Computed values

According to MVS, the (0001) surface of CuZnAs (P-3m1) (14.4 Å film) has a mean density of states in a window of roughly ±0.2 eV centred on EF of 0.385 states/eV per atom. At the DFT-r2SCAN level, hexagonal close-packed Ti (+1% axial strain along [112̄0] at fixed cross-section) shows a mean density of states in a window of roughly ±0.2 eV centred on EF of 0.946 states/eV per atom, a mean Fermi velocity ⟨vF⟩ of 3.088 10⁵ m/s, a strain energy per atom of 1.073 meV per atom and a uniaxial stress (+ tensile, − compressive) of 1.871 GPa. According to DFT-r2SCAN, the Ba-Sr-Cu compound BaSrCu₄ (Immm, #71) has a mean density of states in a window of roughly ±0.2 eV centred on EF of 0.392 states/eV per atom. At the DFT-HSE06 level, the (110) facet of Cr-Pd compound CrPd₄ (I4/m, #87) (4.3 Å slab) (remark: not the ground state) shows a mean density of states in a window of roughly ±0.2 eV centred on EF of 0.324 states/eV per atom, a spin polarisation near the Fermi level of 55.90 % and a maximum local spin moment of 3.585 μB.